| Formula | Symmetry | System | Method | Result |
|---|---|---|---|---|
| B20 MnSi | P213 | - | r2SCAN meta-GGA | avg. Bader charge (Mn) 0.19 e; avg. Bader charge (Si) -0.19 e |
| Ti5Co4Ag | P4/mmm, no. 123 | - | r2SCAN+SOC | Ag orbital magnetic moment (spin quantization axis along c) 0.002 μB; Ag orbital moment for magnetization along the a axis -0.005 μB |
| Al12Mo12O35N | Cm, no. 8 | - | r2SCAN+U | crystal density 4.73 g/cm³; energy above the lowest-energy combination of other phases 105 meV atom⁻¹ |
| Er4Ni2InGe4 | C2/m, no. 12 | - | r2SCAN meta-GGA | bare plasma frequency ωpl 2.54 eV; Fermi-surface rms average of vF 4.13 ×10⁵ m/s; λ × ρ0 33.3 ×10⁻¹⁶ Ω m²; minimum plasma energy ħω_p 2.14 eV; largest intraband plasma frequency 2.92 eV; ρλ product along the best axis 26.2 ×10⁻¹⁶ Ω m² |
| KPuBr6 | R-3, no. 148 | - | r2SCAN+rVV10 | size of the spin moment per plutonium atom with spin-orbit interaction included 3.23 μB |
| Tl3NbTe4 | I-43m, no. 217 | - | r2SCANh | V/N 36.8 Å^3/atom |
| tetragonal SrMoO4 | - | molybdenum-on-strontium antisite defect (MoSr) | r2SCAN with HSE06 band edges | no-phonon line energy for electron trapping by the defect in charge state +2 2.74 eV; Franck–Condon shift for electron capture at charge +2 1.41 eV; average phonon energy for electron capture in charge state +2 35 meV; lower bound to the Huang-Rhys S factor for electron capture at a centre in charge state +2 40.6; classical electron capture barrier ΔEb (initial charge +2) 0.31 eV; Eem (radiative e⁻ capture, initial charge +2) 1.33 eV |
| Au2SiSe3 | Cmc21, no. 36 | - | WC | hole effective mass (harmonic mean over directions) 0.826 m0 |
| EuMnCoP2 | I-4m2, no. 119 | - | DFT (PBEsol) | E_form -1.03 eV per atom |
| WP2 | Cmc21, no. 36 | lithium-for-tungsten substitution (LiW), with 8.33% lithium | HSE06 hybrid DFT | density of states within about 0.4 eV of the Fermi energy 0.144 states/eV per atom |
| Sr2SbI | R-3m, no. 166 | - | HSE06 hybrid DFT | calculated smallest valence-to-conduction band separation at the same k-point 2.01 eV |
| Mg3La3Zn2Al | P-62m | - | DFT (PBEsol) | single-crystal elastic constant C33 83.99 GPa; single-crystal elastic constant C44 39.28 GPa; Poisson's ratio (Voigt–Reuss–Hill average) 0.289; polycrystalline longitudinal elastic wave velocity vl 4.040 km/s; transverse wave speed cT in a polycrystalline solid 2.202 km/s; Debye temperature from elastic wave velocities 251.2 K |